1. silver tantalate (AgTaO$_3$) (space group R$\bar{3}$c): r2SCAN ab-plane hole mass 2.3 m_0, m*$_h$,∥c 3.7 m_0
2. C4H10I3NOPb (space group P212121): r²SCAN+rVV10 b-axis hole mass m$_h$,b 0.81 m_0, hole effective mass along a 1.8 m_0
3. PbPuCl6 (space group R-3): r²SCAN+rVV10 ab-plane hole mass 1.4 m_0, m*$_h$,∥c 2.2 m_0
4. divanadium trioxide (V$_2$O$_3$) (space group P$\bar{1}$): r²SCAN+U hole effective mass at 12° from the c axis 3.7 m_0, hole mass along an axis tilted 27° from [1$\bar{1}$$\bar{1}$] 6.4 m_0, hole mass along an axis tilted 25° from [110] 12 m_0
5. lead thiosilicate (Pb$_2$SiS$_4$) (space group P2$_1$/c): r2SCAN hole effective mass at 19° from the normal to the ab plane 1.9 m_0, b-axis hole mass m$_h$,b 2.5 m_0, hole band mass in a direction inclined at 19° to [100] 3.0 m_0
6. CuC10N3H9Cl2 (space group C2): r²SCAN+rVV10 hole mass along an axis tilted 14° from [101] 2.9 m_0, b-axis hole mass m$_h$,b 9.6 m_0, hole effective mass at 30° from the c axis 27 m_0
7. C10H14B2Cl4N2O4Pt (space group P-1): r²SCAN+rVV10 hole band mass in a direction inclined at 2° to [100] 4.4 m_0, hole effective mass at 13° from the c axis 27 m_0
8. CsRbNbI$_6$ (space group C2): r²SCAN+rVV10 b-axis hole mass m$_h$,b 3.2 m_0, hole effective mass perpendicular to the bc plane 6.4 m_0
9. Pt(NH3)4Cl2·4NH3 (space group P21/c): r²SCAN+rVV10 m$_h$ at 4° to the (100) plane normal 38 m_0
10. divanadium pentoxide (V$_2$O$_5$) (space group P$\bar{1}$): r2SCAN effective mass of holes at 15° to the b-axis 1.9 m_0, hole band mass in a direction inclined at 25° to [100] 5.3 m_0, hole effective mass at 20° from the normal to the ab plane 20 m_0
11. Li$_2$PuCl$_6$ (space group P4$_2$/mnm): r2SCAN ab-plane hole mass 1.8 m_0
12. Rb$_2$MgPu$_2$Se$_6$ (space group C2/m): r²SCAN+rVV10 hole band mass in a direction inclined at 3° to [100] 1.4 m_0, b-axis hole mass m$_h$,b 4.2 m_0, hole effective mass at 3° from the normal to the ab plane 18 m_0